DFT results

According to r2SCAN, orthorhombic ordered Na$_{0.5}$Li$_{0.5}$F (space group Pna2$_1$) has a magnetic moment per atom of 0.0 μB/atom.